{"formula": "monoclinic BaGeSiS4", "sg": "P2_1/m", "case": "substitutional P impurity at the Si site, at the chemical potential limit most favorable to the defect", "xc": "r2SCAN+rVV10 with HSE06 band edges", "E_form (EF at midgap) [eV]": 1.12}
{"formula": "monoclinic Y4Ta2Al3C3", "sg": "C2/c", "xc": "r2SCAN", "DOS at EF [per eV per atom]": 0.33}